DFT results

[HSE06] TiRu₂Hf (space group #123): unit cell volume = 62.43 Å³, number of formula units Z = 1
[r2SCAN] MoB₂O₆ (space group #8): cell volume = 230.2 Å³, number of atoms in the cell = 18, volume per atom = 12.79 Å³
[LDA] Cd₃MgS₄ (space group #38): unit-cell volume = 373.4 Å³, number of formula units Z = 2
[r2SCAN] Al₅Ru (space group #164): volume of the unit cell (Z = 1) = 92.07 Å³, volume per atom = 15.35 Å³
[LDA] alpha-cristobalite GeO₂: volume of the conventional unit cell (Z = 4) = 164.4 Å³
[SevenNet-l3i5 (machine-learned potential)] CdPbBaO₂Cl₂ (space group #8): unit cell volume (Z = 2) = 340.3 Å³, volume per atom = 24.30 Å³
[N12] MoAs (space group #129): unit cell volume = 59.89 Å³, number of atoms in the cell = 4
[MS-B86bl] CuV₃ (space group #65): cell volume V (Z = 2) = 102.9 Å³